Computed values

## TiSr6O8 (Fm-3m, no. 225)
r2SCAN results
hydrostatic bulk modulus: 97.7 GPa

## W2InAgO8 (P2/c, no. 13)
r2SCAN results
hydrostatic bulk modulus: 110 GPa

## BiNi4Sc (F-43m, no. 216)
r2SCAN results
hydrostatic bulk modulus: 126 GPa

## CdSrP4O12 (P21/c, no. 14)
r2SCAN results
hydrostatic bulk modulus: 51.8 GPa

## Hf3Sr4O10 (Cmce, no. 64)
r2SCAN results
hydrostatic bulk modulus: 146 GPa

## ZnRh4La2Sb3 (P-4m2, no. 115)
r2SCAN results
hydrostatic bulk modulus: 120 GPa

## FeBON (Pmc21, no. 26)
r2SCAN results
hydrostatic bulk modulus: 236 GPa

## Mg2SnGeP4 (I-4)
r2SCAN results
hydrostatic bulk modulus: 66.9 GPa

## CrAlO4 (Cmmm, no. 65)
r2SCAN+U results
hydrostatic bulk modulus: 220 GPa

## AgCuRb4As2 (C2/m, no. 12)
r2SCAN+rVV10 results
hydrostatic bulk modulus: 22.2 GPa

## Sr2CaWO6 (Pmmn)
r2SCAN results
hydrostatic bulk modulus: 98.2 GPa

## MgZr(PO4)2·4H2O (P-1, no. 2)
r2SCAN results
hydrostatic bulk modulus: 42.2 GPa

## Al3Ni2Y2 (C2/m, no. 12)
r2SCAN results
hydrostatic bulk modulus: 95.9 GPa

## TaNiRuRh (Pmmm)
r2SCAN results
hydrostatic bulk modulus: 271 GPa

## Zn4Pt5Zr (P4/mmm, no. 123)
r2SCAN results
hydrostatic bulk modulus: 186 GPa

## Ba7InB6O18 (R-3, no. 148)
r2SCAN results
hydrostatic bulk modulus: 61.9 GPa